| compound | symmetry | method | temperature coefficient of resistivity at 300 K [% per K] | ρ(77 K) [μΩ cm] | ρ_wire (8 nm, 300 K, best of three axes) [μΩ cm] | electronic mean free path λ at T = 300 K weighted by contribution to the current [nm] | Drude scattering time τ at 300 K [fs] | carrier thermal conductivity at 300 K according to the Wiedemann–Franz law [W/mK] |
|---|---|---|---|---|---|---|---|---|
| Ir2 Pd1 Sc3 Sn3 | P-62m | PBEsol+SOC | 0.36 | 9.2 | 37 | 12 | 21 | 14 |
| trigonal BaSi2 | P-3m1 | DFT (r2SCAN) | 0.39 | 4.0 | 58 | 9.3 | 13 | 23 |
| Hg1 Li3 | Fm-3m | DFT (r2SCAN) | 0.36 | 4.0 | 32 | 5.2 | 5.1 | 36 |
| Ba1 Sn5 | P6/mmm | PBEsol+SOC | 0.34 | 5.9 | 28 | 5.4 | 5.1 | 28 |
| Ag2 Si2 Y1 | I4/mmm | DFT (r2SCAN) | 0.37 | 1.7 | 38 | 19 | 21 | 62 |
| L12 ScPt3 | Pm-3m | DFT (r2SCAN) | 0.35 | 3.0 | 26 | 8.8 | 12 | 45 |
| C1 Sb3 Zr5 | P63/mcm | PBEsol+SOC | 0.38 | 20 | 99 | 2.2 | 7.5 | 5.2 |